{"compound": "TiTa2Si6", "space_group": "C222", "method": "LDA", "remark": "doubtful: it includes the strain energy of another functional's geometry", "E_f [eV atom⁻¹]": -0.62}
{"compound": "ScAgZn2", "space_group": "Fm-3m, no. 225", "method": "r2SCAN", "E_f [eV atom⁻¹]": -0.28}
{"compound": "TlAgMnSnCl6", "space_group": "R3, no. 146", "method": "MS2", "remark": "doubtful: it includes the strain energy of another functional's geometry", "E_f [eV atom⁻¹]": -0.93}
{"compound": "Pd8SnSb2", "space_group": "C2/m", "method": "r2SCAN", "E_f [eV atom⁻¹]": -0.44}
{"compound": "PrRe2SiC", "space_group": "Cmcm, no. 63", "method": "r2SCAN", "E_f [eV atom⁻¹]": -0.49}
{"compound": "HfNiCuAl", "space_group": "P-3m1, no. 164", "method": "r2SCAN+rVV10", "E_f [eV atom⁻¹]": -0.51}
{"compound": "SrRuO4", "space_group": "P2/c, no. 13", "method": "r2SCAN", "E_f [eV atom⁻¹]": -1.78}
{"compound": "Rh2PtGe", "space_group": "Cmcm, no. 63", "method": "r2SCAN", "E_f [eV atom⁻¹]": -0.28}
{"compound": "Mn6OF11", "space_group": "C2, no. 5", "method": "r2SCAN+U", "E_f [eV atom⁻¹]": -2.83}
{"compound": "PdPt4Ag", "space_group": "P4/mmm, no. 123", "method": "r2SCAN", "E_f [eV atom⁻¹]": 0.00}
{"compound": "HgZn4S4Te", "space_group": "R3m, no. 160", "method": "PBEsol", "E_f [eV atom⁻¹]": -0.56}
{"compound": "Cs3MnBr5", "space_group": "I4/mcm", "method": "r2SCAN+U+rVV10", "E_f [eV atom⁻¹]": -1.81}
{"compound": "TiTa2C3", "space_group": "Immm", "method": "SevenNet-0 (machine-learned potential)", "E_f [eV atom⁻¹]": -0.78}
{"compound": "Sc3Ru2Pt", "space_group": "P4/mmm, no. 123", "method": "r2SCAN", "E_f [eV atom⁻¹]": -0.89}
{"compound": "CaY4", "space_group": "I4/m, no. 87", "method": "r2SCAN", "E_f [eV atom⁻¹]": 0.12}
{"compound": "CuAl2Se4", "space_group": "P-42m", "method": "r2SCAN", "E_f [eV atom⁻¹]": -0.75}